{"compound": "VWSe₂S₂", "space_group": "P6̄m2", "method": "r2SCAN+rVV10", "remark": "the magnetic order is undecided", "site magnetic moment (max.) [μ_B]": 0.96, "magnitude of the spin polarization at the Fermi level [%]": 20}
{"compound": "Li₄CrCl₆F", "space_group": "R3m", "method": "r2SCAN+U", "site magnetic moment (max.) [μ_B]": 2.74, "magnetisation μ0M [T]": 0.00, "E(lowest non-FM order) − E(FM) [meV per magnetic atom]": -1}
{"compound": "Mg₂MnTi₃O₈", "space_group": "R3̄m", "method": "r2SCAN", "site magnetic moment (max.) [μ_B]": 4.11, "magnetisation μ0M [T]": 0.23, "magnitude of the spin polarization at the Fermi level [%]": 100, "E(lowest non-FM order) − E(FM) [meV per magnetic atom]": -14}
{"compound": "Ag5V2O8", "space_group": "P1", "method": "r2SCAN", "site magnetic moment (max.) [μ_B]": 0.25, "magnetisation μ0M [T]": 0.00, "E(lowest non-FM order) − E(FM) [meV per magnetic atom]": -8}